r2SCAN+rVV10 with HSE06 band edges predicts that substitutional N on the Te site in monoclinic Cu2HgSiTe2Se2 (C2) (in the growth limit that most favours this defect) has an energy of defect formation with the Fermi level at the gap centre of 3.14 eV.